DFT results

triclinic Ag10Si3S11 (space group P-1, No. 2), Cr_{Ag}, 2i site at (0.01, 0.27, 0.31); DD-RSH-CAM; transition level below conduction band (+1/0): 0.55 eV
rhombohedral SrLi4P2 (space group R-3m, No. 166), V_{Sr}; HSE06; transition level below conduction band (+2/0): 1.32 eV; transition level above valence band (0/-2): 0.35 eV; transition level below conduction band (0/-2): 1.30 eV
Ge8Te7Se (space group R3m), As on Ge's site, site 3a at 0 0 0.5; r2SCAN+rVV10 with HSE06 band edges; transition level below conduction band (+1/0): 0.04 eV
tetragonal TiMg3SrN4 (space group I41/a, No. 88), O_{N}, 16f lattice site located at 0.08, 0.08, 0.94; r2SCAN with HSE06 band edges (remark: further charges may be stable); transition level below conduction band (+1/0): 0.70 eV